C14H16N4S2Si in P-1 by r2SCAN+rVV10 → N 2p orbital occupancy per atom 3.4, occupied N 2p band center relative to the valence band maximum -6.58 eV, H 1s orbital occupancy per atom 0.7, occupied H 1s band center relative to the valence band maximum -6.50 eV, Si 3p orbital occupancy per atom 1.6, occupied Si 3p band center relative to the valence band maximum -5.51 eV
C5H6MnN8 in #43 by r2SCAN+rVV10 → H 1s orbital occupancy per atom 0.6, occupied H 1s band center relative to the valence band maximum -6.63 eV
LiMg6ScO8 in #123 by r2SCAN meta-GGA → Sc 3d orbital occupancy per atom 1.3, occupied Sc 3d band center relative to the valence band maximum -2.79 eV, O 2p orbital occupancy per atom 5.4, occupied O 2p band center relative to the valence band maximum -1.95 eV
Zr2Pt in I4/mcm by r2SCAN meta-GGA → Zr 4d orbital occupancy per atom 3.0, occupied Zr 4d band center relative to the Fermi level -1.60 eV, Pt 5d orbital occupancy per atom 8.8, occupied Pt 5d band center relative to the Fermi level -4.20 eV
NiRhPdPt in #119 by r2SCAN meta-GGA → Ni 3d orbital occupancy per atom 8.7, occupied Ni 3d band center relative to the Fermi level -1.93 eV, Rh 4d orbital occupancy per atom 8.2, occupied Rh 4d band center relative to the Fermi level -2.66 eV, Pd 4d orbital occupancy per atom 9.2, occupied Pd 4d band center relative to the Fermi level -3.33 eV
Y3MnRh8 in #160 by r2SCAN meta-GGA → Y 4d orbital occupancy per atom 2.0, occupied Y 4d band center relative to the Fermi level -2.59 eV, Mn 3d orbital occupancy per atom 5.4, occupied Mn 3d band center relative to the Fermi level -3.56 eV, Rh 4d orbital occupancy per atom 8.3, occupied Rh 4d band center relative to the Fermi level -2.57 eV
YCo2Al3 in #191 by r2SCAN meta-GGA → Y 4d orbital occupancy per atom 2.1, occupied Y 4d band center relative to the Fermi level -2.43 eV, Co 3d orbital occupancy per atom 8.0, occupied Co 3d band center relative to the Fermi level -1.71 eV, Al 3p orbital occupancy per atom 2.4, occupied Al 3p band center relative to the Fermi level -3.32 eV
BaCr2Nb2O11 in #5 by r2SCAN+U → O 2p orbital occupancy per atom 4.8, occupied O 2p band center relative to the valence band maximum -3.96 eV
Sr3PdAg3 in #12 by r2SCAN meta-GGA → Pd 4d orbital occupancy per atom 9.7, occupied Pd 4d band center relative to the Fermi level -2.39 eV, Ag 4d orbital occupancy per atom 9.9, occupied Ag 4d band center relative to the Fermi level -4.97 eV
erbium gallium garnet (Er3Ga5O12) by r2SCAN meta-GGA → O 2p orbital occupancy per atom 5.0, occupied O 2p band center relative to the valence band maximum -1.81 eV
C10H16Br2N2O2S in P-1 by r2SCAN+rVV10 → N 2p orbital occupancy per atom 3.4, occupied N 2p band center relative to the valence band maximum -5.05 eV, S 3p orbital occupancy per atom 3.3, occupied S 3p band center relative to the valence band maximum -4.48 eV, Br 4p orbital occupancy per atom 5.4, occupied Br 4p band center relative to the valence band maximum -0.85 eV
BiMg2VO6 in Cmcm by r2SCAN meta-GGA → O 2p orbital occupancy per atom 5.1, occupied O 2p band center relative to the valence band maximum -2.11 eV
CaAg2Sn2 in I4/mmm by r2SCAN meta-GGA → Ag 4d orbital occupancy per atom 9.8, occupied Ag 4d band center relative to the Fermi level -5.00 eV, Sn 5s orbital occupancy per atom 1.6, occupied Sn 5s band center relative to the Fermi level -7.54 eV, Sn 5p orbital occupancy per atom 3.4, occupied Sn 5p band center relative to the Fermi level -2.50 eV
VPd5Pt4 in #12 by r2SCAN meta-GGA → V 3d orbital occupancy per atom 3.7, occupied V 3d band center relative to the Fermi level -2.28 eV, Pd 4d orbital occupancy per atom 9.3, occupied Pd 4d band center relative to the Fermi level -2.69 eV, Pt 5d orbital occupancy per atom 8.9, occupied Pt 5d band center relative to the Fermi level -3.50 eV
Pd5As in #12 by r2SCAN meta-GGA → Pd 4d orbital occupancy per atom 9.3, occupied Pd 4d band center relative to the Fermi level -2.68 eV, As 4s orbital occupancy per atom 1.6, occupied As 4s band center relative to the Fermi level -12.18 eV, As 4p orbital occupancy per atom 3.3, occupied As 4p band center relative to the Fermi level -5.15 eV
Ag2CoTi2S6 in #12 by r2SCAN meta-GGA → S 3p orbital occupancy per atom 4.7, occupied S 3p band center relative to the valence band maximum -3.63 eV